Calculated properties

Q: What does DFT (LDA) give for orthorhombic intermetallic Ti3Ga [Pmmn, No. 59]?
A: The unit cell volume is 122.2 Å³, the number of atoms in the cell is 8 and the volume per atom is 15.28 Å³.

Task: estimate the rev-vdW-DF2 result for trigonal PdReS2Se2 [P3m1, No. 156].
Answer: unit cell volume (Z = 1) 118.7 Å³ and volume per atom 19.79 Å³

Task: estimate the r²SCAN+U+rVV10 result for Ruddlesden-Popper Sr2TiO4.
Answer: unit cell volume (14 atoms) 189.0 Å³

Q: What does DFT-r2SCAN give for trigonal intermetallic PtAgBi2 [P-3m1, No. 164]?
A: The unit cell volume is 98.14 Å³ and the number of formula units Z is 1.

Q: What does DFT-r2SCAN give for alpha-cristobalite AlPO4?
A: The unit cell volume (Z = 4) is 353.0 Å³ and the volume per atom is 14.71 Å³.

Task: estimate the DFT-PBE result for orthorhombic hafnium tin oxide (Hf3SnO8) [Cmmm, No. 65].
Answer: unit cell volume (Z = 2) 266.1 Å³

Task: estimate the PET-OMat-S (machine-learned potential) result for orthorhombic intermetallic Hf5ZrFeSn2 [Amm2, No. 38].
Answer: unit cell volume 375.5 Å³ and number of atoms in the cell 18

Q: What does DFT-r2SCAN give for monoclinic silver niobium fluoride (AgNbF6) [C2/m, No. 12]?
A: The unit cell volume (16 atoms) is 260.3 Å³.